DFT results

1. V3Si4Ge2 [C2]: DFT-PBEsol unit cell volume 236.2 Å³, number of formula units Z 2
2. Cu2CaSiS3Se [Cm]: DFT-r2SCAN unit cell volume 325.8 Å³, number of atoms in the cell 16
3. hexagonal close-packed ruthenium metal: DFT (LDA) unit cell volume (2 atoms) 26.32 Å³
4. PbCdS2 [P4/mmm]: DFT-PBEsol unit cell volume (Z = 1) 90.90 Å³, volume per atom 22.72 Å³
5. GaAl2PSb2 [P3m1]: PET-OMAD-S (machine-learned potential) volume of the conventional unit cell 156.0 Å³, number of formula units Z 1
6. SrGa2O4 [P21/c]: PBE0 volume of the conventional unit cell 809.8 Å³, number of formula units Z 8, volume per atom 14.46 Å³
7. In4PAs3 [Cm]: SevenNet-0 (machine-learned potential) conventional cell volume 458.8 Å³, number of formula units Z 2
8. RbLi2F3 [I4/mmm]: DFT-HSE06 unit cell volume 148.8 Å³, number of atoms in the cell 12, volume per atom 12.40 Å³
9. Li2YLuSeS3 [Pm]: DFT-PBEsol volume of the conventional unit cell 158.5 Å³, number of formula units Z 1
10. L21-Ni2TiAl: AM05 cell volume V (Z = 4) 197.8 Å³
11. Mo2SiGe3 [Pm]: DFT-PBE unit cell volume 187.6 Å³, number of formula units Z 2
12. Ca3Ag2Sn2Sb4 [P-3m1]: r²SCAN+rVV10 volume of the conventional unit cell (Z = 1) 322.4 Å³, volume per atom 29.31 Å³
13. Zr4C2SbS [P-6m2]: DFT-r2SCAN conventional cell volume (Z = 1) 134.1 Å³
14. TlBa2PbO6 [R-3]: DFT-r2SCAN volume of the unit cell (hexagonal axes) 475.2 Å³, number of atoms in the cell 30
15. CoNi2Pd [P4/mmm]: DFT-PBEsol conventional cell volume 46.09 Å³, number of atoms in the cell 4, volume per atom 11.52 Å³
16. Fe4CoSn4 [I4/m]: DFT-r2SCAN unit cell volume (18 atoms) 333.7 Å³, volume per atom 18.54 Å³
17. IrV2O6 [P-31m]: r²SCAN+U unit cell volume 88.47 Å³, number of atoms in the cell 9
18. YAl2AsSe6 [Pm]: r²SCAN+rVV10 conventional cell volume (10 atoms) 263.2 Å³
19. CsCuMoS4 [F-43m]: DFT-r2SCAN unit cell volume 1054 Å³, number of formula units Z 4, volume per atom 37.64 Å³
20. OsIn31P32 [P-43m]: r²SCANh unit cell volume (64 atoms) 1638 Å³, volume per atom 25.59 Å³
21. HfVMoN [P4/nmm]: DFT-r2SCAN cell volume (Z = 2) 106.8 Å³, volume per atom 13.35 Å³
22. HfTi2 [C2/m]: PET-MAD-S 1.6 (machine-learned potential) volume of the conventional unit cell 232.9 Å³, number of atoms in the cell 12
23. CaCd2As2 [P-3m1]: r²SCAN+rVV10 unit cell volume (5 atoms) 119.2 Å³
24. Na5InO4 [Pmmn]: DFT-HSE06 cell volume V (20 atoms) 305.8 Å³
25. WCd6 [Fm-3m]: PET-OMAD-S (machine-learned potential) unit cell volume 581.7 Å³, number of formula units Z 4
26. Sn2SeTe [R-3m]: PET-OMAD-S (machine-learned potential) volume of the conventional unit cell (hexagonal axes) 343.0 Å³, number of formula units Z 3
27. Rb3Ni2F7 [I4/mmm]: PBE+U cell volume V 379.4 Å³, number of formula units Z 2
28. cadmium sulphide [P6_3/mmc]: DFT (LDA) unit-cell volume (4 atoms) 78.46 Å³
29. CsCdAuSe2 [Cmme]: r²SCAN+rVV10 cell volume 602.0 Å³, number of atoms in the cell 20, volume per atom 30.10 Å³
30. Sc7C2Cl10 [C2/m]: DFT-r2SCAN cell volume V 774.1 Å³, number of formula units Z 2
31. Ho3Co4P4 [Immm]: DFT-PBE unit-cell volume (Z = 2) 323.2 Å³, volume per atom 14.69 Å³
32. Ba2GaSe3 [P2_1]: DFT-r2SCAN unit-cell volume 752.6 Å³, number of formula units Z 4